DFT results

DFT-r2SCAN run on Ta2Se3 (P21/m) finished: modulus of elasticity in shear = 46.5 GPa, E-modulus = 115 GPa, transverse contraction ratio = 0.23, theoretical density = 9.78 g/cc, bulk modulus = 65.7 GPa, universal anisotropy index A^U = 0.75; vs observed: density 10.04 g/cm³ (Mo2S3 type, X-ray density, X-ray diffraction)
DFT-r2SCAN run on Y3CoGa3Si2 (P-62m) (remark: metallic, and in good metals electrons carry most of the heat) finished: bulk-to-shear modulus ratio = 1.32, longitudinal acoustic velocity = 5.61 km s⁻¹, sound velocity v_T (shear mode) = 3.44 km s⁻¹, average speed of sound = 3.80 km s⁻¹, Debye temperature T_D = 426 K, minimum lattice thermal conductivity κ_min = 0.99 W m-1 K-1
DFT-r2SCAN run on MgSc5S6 (C2/m) finished: Sc 3d PDOS at E_F (states/eV/Sc atom) = 0.77, S 3p PDOS at E_F (states/eV/S atom) = 0.048
DFT-HSE06 run on RaGa2Br8 (C2/m) finished: theoretical min. direct gap = 4.25 eV, theoretical band gap including spin-orbit coupling = 4.13 eV, theoretical smallest direct gap including spin–orbit coupling (SOC) = 4.13 eV
r2SCAN with spin–orbit coupling run on Ca3CrN4 (Pnma) finished: Seebeck coefficient α at 900 K without doping = -32 μV/K
DFT-HSE06 run on alpha-Si3N4 (P31c), V on Si's site, site 6c at 0.08 0.51 0 finished: emission FWHM at 300 K for electron capture in charge state 0 = 0.71 eV
DFT-r2SCAN run on LaCoGeSi (P21/m) finished: local magnetic moment on Co = 0.80 μ_B
DFT-r2SCAN run on Fe2Se3S (Pm) (remark: signs depend on the cell's orientation) finished: r11 (ionic) = 0.45 pm/V, r21 (ionic) = 0.47 pm/V, r31 (ionic) = 0.30 pm/V, r13 (ionic) = -0.32 pm/V, r23 (ionic) = -0.27 pm/V, r62 (ionic) = 0.18 pm/V
r2SCAN+U run on NaPuF4 (P4/mmm) finished: theoretical band gap = 1.99 eV
DFT-r2SCAN run on BaMg2Ag2Sn2 (R-3m) (remark: metallic, and in good metals electrons carry most of the heat) finished: bulk-to-shear modulus ratio = 1.79, longitudinal acoustic velocity = 3.73 km s⁻¹, sound velocity v_T (shear mode) = 2.11 km s⁻¹, average speed of sound = 2.35 km s⁻¹, Debye temperature T_D = 237 K, minimum lattice thermal conductivity κ_min = 0.51 W m-1 K-1
rVV10 run on YAl2B5N8 (P3m1) finished: mean atomic volume = 11.5 Å³ per atom
DFT-r2SCAN run on Zr2Al3C4 (P63/mmc) finished: wavenumber shift per unit pressure of the highest-lying mode = 4.7 cm-1/GPa, Grüneisen parameter γ_i of the highest-wavenumber mode = 1.18, lowest mode Grüneisen parameter γ_i, excluding modes below 50 cm-1 = 1.09, B_0 = 200 GPa; vs observed: Zr2Al3C4 (P63mc): bulk modulus 195 GPa (ceramic)